First-principles data

DFT (PBE) predicts that PtB [P63/mmc] has a net moment of 0.00 μB/formula unit. r2SCAN meta-GGA predicts that lithium disilicate [P-4] has a net moment of 0.00 μB/formula unit. r2SCAN meta-GGA predicts that Fe1 Mg1 Y1 [C2/m] has a net moment of 2.0 μB/formula unit. r²SCAN+U gives potassium ozonide [I4/mcm] a net moment of 0.00 μB/formula unit. r2SCAN meta-GGA predicts that LiSbO3 [C2/c] has a net moment of 0.00 μB/formula unit. PBE+U gives Bi1 La1 O7 V2 [Imma] (remark: another spin order may be lower) a net moment of 1.00 μB/formula unit. r²SCAN+U gives Fe1 O4 Rh1 Zn1 [Imma] a net moment of 0.00 μB/formula unit. r2SCAN meta-GGA gives Co1 Cu1 F6 Mn1 [P-31c] (remark: another spin order may be lower) a net moment of 1.00 μB/formula unit. r2SCAN meta-GGA gives As1 Bi3 Te6 [R3m] a net moment of 0.00 μB/formula unit. PBE+U gives CsRbMnHgF6 [P42/mmc] (remark: another spin order may be lower) a net moment of 5.0 μB/formula unit. r²SCAN+rVV10 predicts that Al1 Be2 Cu1 Te4 [I-42m] has a net moment of 0.00 μB/formula unit. SCAN gives LaFeAl2O6 [P4/mmm] (remark: not the ground state) a net moment of 5.0 μB/formula unit. r²SCAN+rVV10 predicts that Co1 Fe2 Ge1 [C2/m] (remark: another spin order may be lower) has a net moment of 7.22 μB/formula unit. PBEsol+SOC predicts that O2 Sb1 Sm2 [I4/mmm] (remark: another spin order may be lower) has a net moment of 10.14 μB/formula unit. WC gives RuCo [Pm-3m] (remark: another spin order may be lower) a net moment of 1.53 μB/formula unit. r²SCAN+rVV10 gives Nb2 Pd3 Se8 [Pbam] a net moment of 0.00 μB/formula unit.